Sn$_2$CGe (P-4m2, no. 115) / r²SCAN / volume of the conventional unit cell (Z = 1) 87.70 Å³
AgInTe2 (I-42d) / LDA / volume of the conventional unit cell 505.3 Å³ / number of formula units Z 4 / volume per atom 31.58 Å³
Ti-Rh-Ga compound TiRh$_3$Ga$_2$ (Cmme, no. 67) / r²SCAN / volume of the conventional unit cell (24 atoms) 333.1 Å³
lanthanum titanium germanide LaTiGe (P4/nmm, no. 129) / PBEsol / volume of the conventional unit cell 133.8 Å³ / number of formula units Z 2 / volume per atom 22.30 Å³